DFT results

At the r²SCAN+rVV10 level, monoclinic InCl4 (C2/m) shows an electron effective mass of 2.20 electron masses.
At the DFT-r2SCAN level, MgPdPt14 (P4/mmm) shows an interband ε2 (0.5 eV) of 167, an interband ε2 (0.75 eV) of 76, an interband ε2 (1 eV) of 51, an interband ε2 (1.25 eV) of 41, an interband ε2 (1.5 eV) of 31 and an interband ε2 (2 eV) of 19.